monoclinic PtPdBa2H8 (space group C2/m); hybrid DFT (HSE06); conventional cell volume: 345.2 Å³; number of atoms in the cell: 24
trigonal Mo2W2S3Se5 (space group P3m1); PBE+D3(BJ); unit cell volume: 225.9 Å³; number of atoms in the cell: 12
trigonal PtLu2O2 (space group P-3m1); r2SCAN+rVV10; unit cell volume (5 atoms): 78.60 Å³
ZnCdPb2O4 (space group I4mm); rVV10; conventional cell volume: 868.0 Å³; number of formula units Z: 6
monoclinic PtY4PSe2 (space group P2/m); DFT (r2SCAN); volume of the unit cell (8 atoms): 192.4 Å³
rhombohedral Mo3VHf2 (space group R-3m); DFT (PBE); cell volume V (hexagonal axes, 18 atoms): 317.3 Å³
orthorhombic VCuCaO4 (space group Cmcm); DFT (r2SCAN); volume of the unit cell (28 atoms): 358.4 Å³
Dy2W3O12 (space group C2/c); DFT (r2SCAN); unit cell volume: 911.9 Å³; number of formula units Z: 4
cubic gallium orthoniobate (GaNbO4) (space group F-43m); BEEF-vdW; cell volume V: 616.0 Å³; number of formula units Z: 4
HgMg2SeTe2 (space group P3m1); DFT (PBEsol); unit cell volume (6 atoms): 187.7 Å³
CoBr3 (space group C2/m); rVV10; unit cell volume (16 atoms): 394.3 Å³; volume per atom: 24.65 Å³
orthorhombic GaPt (space group Pnma); DFT (r2SCAN); cell volume V: 133.5 Å³; number of atoms in the cell: 8; volume per atom: 16.69 Å³
trigonal CdCo2Ge2 (space group P-3m1); DFT (PBEsol); unit-cell volume (Z = 1): 73.25 Å³; volume per atom: 14.65 Å³
monoclinic Zn3Cr4Zr2N3 (space group C2/c); DFT (r2SCAN); conventional cell volume: 605.8 Å³; number of formula units Z: 4
NiRhAl2 (space group P4/mmm); DFT (r2SCAN); unit cell volume: 50.08 Å³; number of formula units Z: 1
monoclinic Ga16PdSr7Te16Se16 (space group P2); HSEsol; unit-cell volume: 1622 Å³; number of formula units Z: 1; volume per atom: 28.97 Å³
K2Mn(SO4)2·2H2O (space group P-1); SCAN; cell volume (38 atoms): 442.3 Å³
orthorhombic AlNi4La (space group Cmmm); DFT (r2SCAN); volume of the unit cell: 175.7 Å³; number of atoms in the cell: 12
orthorhombic Al4PAs3 (space group Amm2); DFT (PBEsol); cell volume: 357.2 Å³; number of formula units Z: 2
Hf2ZrC2 (space group R-3m); HSEsol; unit-cell volume (hexagonal axes): 223.2 Å³; number of atoms in the cell: 15
SnNb2O6 (space group C2/c); r2SCAN+rVV10; cell volume (Z = 4): 462.6 Å³; volume per atom: 12.85 Å³
monoclinic Ni2Y3 (space group C2/m); DFT (r2SCAN); unit cell volume (20 atoms): 454.0 Å³
tetragonal MgRb2I4 (space group I4/mmm); HSEsol; unit-cell volume (Z = 2): 594.7 Å³
orthorhombic copper cadmium tin selenide (Cu2CdSnSe4) (space group Pmm2); DFT (PBEsol); unit cell volume: 193.6 Å³; number of formula units Z: 1
Bi3SeBr7 (space group P3m1); DFT (r2SCAN); unit cell volume: 398.0 Å³; number of atoms in the cell: 11
tetragonal SnAgNaBeSe4 (space group I-4); DFT (r2SCAN); volume of the conventional unit cell: 403.9 Å³; number of atoms in the cell: 16
tetragonal SnPt5Si (space group P4/mmm); DFT (r2SCAN); cell volume V: 111.4 Å³; number of formula units Z: 1; volume per atom: 15.92 Å³
monoclinic WSn2O5 (space group P21/c); r2SCAN+rVV10; conventional cell volume (64 atoms): 1048 Å³
monoclinic BiCs2SbN2 (space group Cm); DFT (r2SCAN); cell volume V (Z = 2): 449.4 Å³; volume per atom: 37.45 Å³
CaGa4 (space group I4/mmm); MACE-MPA-0 (machine-learned potential); unit-cell volume: 205.7 Å³; number of formula units Z: 2
trigonal Zr2ThO6 (space group P-31m); DFT (PBEsol); conventional cell volume (Z = 1): 126.6 Å³
rhombohedral AlInBa2 (space group R3m); PET-OMat-S (machine-learned potential); unit cell volume (hexagonal axes): 547.5 Å³; number of formula units Z: 3